DFT results

With r²SCAN with HSE06 band edges, we obtain for a ZrNi/diamond(110) Schottky contact (remark: this method failed its lab check) an n-type Schottky barrier of 4.30 eV and a p-type Schottky barrier of 0.99 eV. With r²SCAN+rVV10 with HSE06 band edges, we obtain for RbH(100) (Fm-3m) covered by C(0001) (P63/mmc) (remark: this method failed a lab check: a barrier's change between two metals on one substrate) an n-type Schottky barrier of 3.38 eV and a p-type Schottky barrier of 0.52 eV. Calculations on a Ta(110)/baddeleyite-type ZrO2(−111) stack with r²SCAN+rVV10 with HSE06 band edges yield an n-type Schottky barrier of 1.30 eV. Calculations on Nb5Si3 on Si(111), with segregated Ca with r²SCAN with HSE06 band edges (remark: this method failed its lab check) yield an n-type Schottky barrier of 0.18 eV and a p-type Schottky barrier of 0.94 eV. Calculations on Sr2Nb2O7(010) (Cmc21) covered by Ni3Si(110) (Pm-3m) with r²SCAN+rVV10 with HSE06 band edges (remark: this method failed a lab check: a barrier's change between two metals on one substrate) yield an n-type Schottky barrier of 0.139 eV and a p-type Schottky barrier of 3.91 eV. With r²SCAN with HSE06 band edges, we obtain for a V3Pt/InP(001) Schottky contact (remark: this method failed its lab check) an n-type Schottky barrier of 0.49 eV and a p-type Schottky barrier of 0.84 eV. Calculations on SrZnF4(101) (I41/a) covered by Mo2GaC(0001) (P63/mmc) with r²SCAN+rVV10 with HSE06 band edges (remark: this method failed a lab check: a barrier's change between two metals on one substrate) yield an n-type Schottky barrier of 2.46 eV and a p-type Schottky barrier of 5.20 eV. Calculations on Fm-3m Cu(111) on P42/mnm MgTa2O6(100) with r²SCAN+rVV10 with HSE06 band edges (remark: this method failed a lab check: a barrier's change between two metals on one substrate) yield an n-type Schottky barrier of 0.524 eV and a p-type Schottky barrier of 3.92 eV. With r²SCAN with HSE06 band edges, we obtain for TaGe2 on InGaP2(110) (remark: this method failed a lab check: a barrier's change between two contacts on one III–V crystal; this method failed a lab check: a barrier's change between two nitrides or other such compounds on Si or Ge) an n-type Schottky barrier of 0.98 eV and a p-type Schottky barrier of 0.75 eV. Calculations on Ge(100) (Fd-3m) covered by ThP(100) (Fm-3m) with r²SCAN+rVV10 with HSE06 band edges (remark: this method failed a lab check: a barrier's change between two metals on one substrate) yield an n-type Schottky barrier of 0.850 eV and a p-type Schottky barrier of -0.179 eV. With r²SCAN+rVV10 with HSE06 band edges, we obtain for Pm-3m LaB6(111) on P-3m1 ZrS2(0001) (remark: this method failed a lab check: a barrier's change between two metals on one substrate) an n-type Schottky barrier of 0.23 eV and a p-type Schottky barrier of 1.44 eV. With r²SCAN with HSE06 band edges, we obtain for a Gd/GaAs(110) Schottky contact (remark: this method failed a lab check: a barrier's change between two contacts on one III–V crystal; this method failed a lab check: a barrier's change between two nitrides or other such compounds on Si or Ge; 4f levels left out) an n-type Schottky barrier of 0.48 eV and a p-type Schottky barrier of 0.74 eV. Experiment gives Gd on GaAs a Schottky barrier for electrons of 0.75 eV (film, 1e+16 carriers per cm³, MOCVD-grown GaAs, metal deposited in UHV, I-V). With r²SCAN with HSE06 band edges, we obtain for a HfRh3/InAs(001) Schottky contact (remark: this method failed its lab check) an n-type Schottky barrier of -0.22 eV and a p-type Schottky barrier of 0.46 eV. Calculations on Fm-3m TiN(100) on Fd-3m Si(110), fit 2 with r²SCAN+rVV10 with HSE06 band edges (remark: this method failed a lab check: a barrier's change between two metals on one substrate) yield an n-type Schottky barrier of 0.876 eV and a p-type Schottky barrier of 0.240 eV. Experimentally, TiN on Si has a Schottky barrier for electrons of 0.488 eV (n-type) and a Schottky barrier for holes of 0.57 eV ((111) face, p-type, I-V). With r²SCAN+rVV10 with HSE06 band edges, we obtain for Fd-3m YRh2(100) on Pnma Ba3GeO(010) (remark: this method failed a lab check: a barrier's change between two metals on one substrate) an n-type Schottky barrier of 0.790 eV and a p-type Schottky barrier of -0.210 eV. Calculations on a TaSi2/Si(110) Schottky contact, with interfacial O with r²SCAN with HSE06 band edges (remark: this method failed its lab check) yield an n-type Schottky barrier of 0.45 eV and a p-type Schottky barrier of 0.67 eV.